{"formula": "KWO3", "sg": "Pm-3m", "case": "along: 1 0 0", "xc": "r2SCAN", "ideal tensile strength along a cube axis [GPa]": 33.7, "tensile strain at the peak stress [%]": 20}